Simulation summary

Pb(AsF₆)F [P1̄, No. 2] was studied in r2SCAN + spin-orbit coupling, where its spin splitting of the valence band equals 0.00 meV, its valence-band spin-splitting coefficient α equals 0.00 eV Å, its conduction-band spin splitting equals 0.00 meV and its spin-splitting coefficient αCB equals 0.00 eV Å.
Within DFT-r2SCAN, Ca₂AlSbO₆ [P2₁/c, No. 14] is found to have a volume per atom of 11.0 Å³/atom.
RbPrHgSe₃ [Cmcm, No. 63] was studied in r2SCAN+rVV10 shifted to the HSE06 gap (remark: 4f levels left out), where its calculated excess of the optical onset over the energy gap equals 0.07 eV, its direct absorption onset at α = 10 μm⁻¹ equals 3.15 eV, its direct absorption coefficient at 589 nm equals 0.00 per μm and its photovoltaic efficiency limit of a 0.5 μm film from direct optical transitions equals 17.8 %.
Within HSE12s, SrPdGe₃ [I4mm, No. 107] is found to have a DOS near EF (about ±0.4 eV) of 0.287 states/eV per atom.